Calculated properties

Task: estimate the DFT (r2SCAN) result for Cs3Ta2Te6 (space group C222).
Answer: volume of the conventional unit cell 966.0 Å³, number of formula units Z 2 and volume per atom 43.91 Å³

Task: estimate the vdW-DF2 result for ordered Mg0.4Zn0.6S0.8Se0.2 (space group I-4m2).
Answer: volume of the conventional unit cell (20 atoms) 462.9 Å³

Q: What does PBE+D3(BJ) give for VReSe4 (space group P-6m2)?
A: The volume of the conventional unit cell is 114.0 Å³ and the number of formula units Z is 1.

Q: What does hybrid DFT (HSE06) give for Ca4N2ClI (space group P-6m2)?
A: The volume of the conventional unit cell is 167.3 Å³ and the number of formula units Z is 1.

Task: estimate the hybrid DFT (HSE06) result for Zn3CdS4 (space group Pm).
Answer: volume of the conventional unit cell 339.9 Å³ and number of atoms in the cell 16

Task: estimate the MACE-MPA-0 (machine-learned potential) result for CuPS (space group Pmn21).
Answer: volume of the conventional unit cell 98.19 Å³ and number of formula units Z 2

Q: What does DFT (r2SCAN) give for PtSi (space group Pmmn)?
A: The volume of the conventional unit cell (Z = 2) is 58.14 Å³.

Task: estimate the DFT (r2SCAN) result for BaPt4Au (space group P-6m2).
Answer: volume of the conventional unit cell 118.9 Å³, number of atoms in the cell 6 and volume per atom 19.82 Å³